According to TASK, thortveitite-type indium disilicate has a calculated energy difference ΔEg between the smallest direct and fundamental band gaps in TASK of 0.00 eV.